Compound; Symmetry; Theory; Remark; Result
LaRh2(110)/Ba2ZnBi2(011); -; r2SCAN+rVV10 with HSE06 band edges; this method failed a lab check: a barrier's change between two metals on one substrate; "electron barrier 0.432 eV; hole barrier -0.400 eV"
CrP4O12; C2/c; r2SCAN+U; -; "Curie temperature 30 K; mean field temperature 53 K; Curie Weiss temperature 53 K; magnon bandwidth 22 meV; spin wave stiffness 51 meV Å²; exchange stiffness 0.19 pJ/m"
SrNi3As3; Pm-3; DFT (r2SCAN); -; volume 18.7 Å³ per atom
C6F4I2; P2_1/c; HSE06+BSE; -; "binding energy of the lowest direct exciton 1.309 eV; energy of the lowest bright exciton 3.220 eV; refractive index at 589 nm with excitons 2.030"
Sc2Mn2Si2C; C2/m; DFT (r2SCAN); -; net magnetic moment 0.00 μB per atom
MgTi3O4; Fm-3m; r2SCAN+U; -; "density 3.74 g/cm³; energy above competing phases 159 meV/atom"
CaTeO4; P2/c; DFT (r2SCAN); -; calculated band gap 2.70 eV
BaAu2In; P6_3/mmc; DFT (r2SCAN); -; states at the Fermi level 0.51 per eV per atom